Calculations on K2AgAuS2 (space group C2/m) with r2SCAN+D3(BJ) yield a conventional cell volume (12 atoms) of 308.8 Å³ and a volume per atom of 25.73 Å³.
Calculations on La2MnN3 (space group Immm) with r2SCAN yield a conventional cell volume of 183.0 Å³, a number of formula units Z of 2 and a volume per atom of 15.25 Å³.